Formula & Symmetry & Theory & Result \\
\hline
Ti$_2$AlC & R-3m & DFT-r2SCAN & cell volume (hexagonal axes, 24 atoms) 332.2 Å³; volume per atom 13.84 Å³ \\
MoBr3 & Pmmn & optB86b-vdW & cell volume (Z = 4) 452.2 Å³ \\
ScGa3N4 & Cm & DFT-r2SCAN & cell volume 193.9 Å³; number of formula units Z 2; volume per atom 12.12 Å³ \\
Cu3In2Bi & Amm2 & SevenNet-0 (machine-learned potential) & cell volume (Z = 2) 243.7 Å³ \\
ordered In$_{0.1}$Ga$_{0.7}$Al$_{0.2}$As$_{0.2}$Sb$_{0.8}$ & Pm & PET-OMat-S+D3(BJ) (machine-learned potential) & cell volume (20 atoms) 565.4 Å³; volume per atom 28.27 Å³ \\
ScSe & P63mc & DFT (LDA) & cell volume 101.2 Å³; number of atoms in the cell 4 \\
Ba$_2$C & P2$_1$/c & DFT-r2SCAN & cell volume (6 atoms) 215.9 Å³; volume per atom 35.99 Å³ \\
AlB2-type CrB2 & P6/mmm & r2SCAN+D4 & cell volume 23.16 Å³; number of formula units Z 1 \\